compound	symmetry	case	method	cell volume per atom [Å3/atom]
PPd3Sr	P4/nmm	-	DFT (r2SCAN)	18.6
InPt	P4/mmm	-	DFT (r2SCAN)	17.7
Co2Mg3O7	Cmc21	-	r2SCAN+U	9.2
InMgPt2	Pmm2	-	DFT (r2SCAN)	16.7
Ca4HfN4	P-1	-	DFT (r2SCAN)	16.8
AsCdGaS	R3m	(0001) plane strained biaxially by +2%	DFT-PBEsol	24.2
B6Hf2V	P6/mmm	-	WC	9.1
IrNiO6Sr2	I4/m	-	DFT (r2SCAN)	12.1